When Fe2(SeO3)3 (P63/m) (at 300 K) is calculated with r²SCAN+U, the median free path (heat carriers) is 34 nm, the median speed (heat carriers) is 2.3 km/s and the median lifetime (heat carriers) is 12 ps. We ran rev-vdW-DF2 on Ti₃PtS₈ (#166) (4.5 GPa) and found that its computed band gap is 0.0 eV. We ran DFT-HSE06 on the Ni_In defect in melt-quenched amorphous InGaZnO₄ (remark: this method failed its lab check; a learned potential made the glass) and found that its standard deviation over sites of the transition level above valence band (0/-1) is 0.30 eV. When the (10-11) surface of RbYO₂ (#166) is calculated with DFT-r2SCAN, the surface energy is 0.8 J/m2. We ran DFT-r2SCAN on Sn₂Si₄GeC (#6) and found that its shortest distance from Si to its first shell of neighbours is 1.936 Å and its longest distance from Si to its first shell of neighbours is 2.634 Å. When CrZrTe₄ (#10) is calculated with r²SCAN+rVV10, the volume is 29 Å³/atom. When CrVAsO6 (P42nm) (at 600 K) is calculated with r²SCAN+U, the lattice thermal conductivity (a) is 10 W/(m K), the lattice thermal conductivity (b) is 10 W/(m K) and the lattice thermal conductivity (c) is 13 W/(m K). We ran HSEsol on Rb₈Na₁₅AgSb₈Se₃₂ (#82) and found that its volume is 31 Å³/atom. When CaY2ZnAl2Hf2O12 (I-42d) is calculated with HSEsol, the formation energy is -3.4 eV/atom. We ran DFT-r2SCAN on BiCuOS (P4/nmm) and found that its field gradient Vzz (Bi) is -12.1 ×10²¹ V/m², its field gradient's asymmetry (Bi) is 0.00, its quadrupole coupling size (Bi) is 124 MHz, its highest NQR line (Bi) is 20.7 MHz, its field gradient Vzz (Cu) is -0.40 ×10²¹ V/m² and its field gradient's asymmetry (Cu) is 0.00. When LaPdSnGe (#63) is calculated with DFT-r2SCAN, the density is 7.72 g/cm³. When La₂NiPuO₈ (#2) is calculated with r²SCAN+U, the effective density of valence states at 300 K is 3.4e+20 per cm³, the distance to the next valence band of its spin is 0.16 eV and the distance to the valence top of the other spin is 0.07 eV. When Ba2Ti2Fe2As4O (I4/mmm) is calculated with DFT-r2SCAN, the computed band gap is 0.0 eV. As measured, it has a band gap of 0 eV (a metal, no gap). When CsEuTe2 (P63/mmc) is calculated with DFT-r2SCAN, the density of states within about 0.2 eV of the Fermi level is 0.802 states/eV per atom, the spin polarisation near the Fermi level is 76.86 % and the largest spin moment on one atom is 6.287 μB. We ran r²SCAN+rVV10 with HSE06 band edges on the v_Mo defect in ordered W₀.₅Mo₀.₅S₂ (#35) (remark: further charges may be stable) and found that its zero phonon line (hole capture at charge -2) is 0.89 eV, its relaxation energy (hole capture at charge -2) is 0.05 eV, its emission peak if radiative (hole capture at charge -2) is 0.84 eV and its emission width at 300 K (hole capture at charge -2) is 0.12 eV. When the Biᵢ defect in La₃Cu₃Bi₄ (#220) is calculated with DFT-HSE06, the transition level above valence band (+1/0) is 0.54 eV and the transition level below conduction band (+1/0) is 0.00 eV. When C₁₂H₁₂F₁₂ (#2) is calculated with r²SCAN+rVV10, the elastic constant (C11) is 20.1 GPa, the elastic constant (C12) is 9.2 GPa, the elastic constant (C13) is 10.6 GPa, the elastic constant (C22) is 18.0 GPa, the elastic constant (C23) is 10.9 GPa and the elastic constant (C33) is 23.7 GPa. When C₁₁H₁₅ClN₂O₃S (#2) is calculated with r²SCAN+rVV10, the electron effective mass is 5.20 m_e. We ran DFT-r2SCAN on Y2Fe2Rh2IrB4 (Fmmm) and found that its largest spin moment within a sphere is 0.34 μB. We ran DFT-HSE06 on B5H11 (P21/c) and found that its computed least direct gap is 5.89 eV and its computed band gap with spin-orbit coupling is 5.78 eV. When the (210) surface of PtSbS (#198) (top layer S, then S and 2 Pt) is calculated with DFT-r2SCAN, the tensile surface stress averaged over directions is 1.2 N/m. We ran DFT-r2SCAN on BaCu2S2 (Fddd) and found that its quadrupole coupling size (Cu) is 13.5 MHz, its highest NQR line (Cu) is 6.77 MHz, its field gradient Vzz (S) is -5.24 ×10²¹ V/m², its field gradient's asymmetry (S) is 0.14, its quadrupole coupling size (S) is 8.79 MHz and its highest NQR line (S) is 4.41 MHz. We ran DFT-HSE06 on MgAu₂O₄ (#88) and found that its computed smallest direct gap is 2.951 eV. When MgMn2V2O8 (Amm2) (at 300 K) is calculated with r²SCAN+U, the frequency below which heat is carried in 100 nm grains (50%) is 86 cm-1 and the frequency below which heat is carried in 100 nm grains (90%) is 246 cm-1.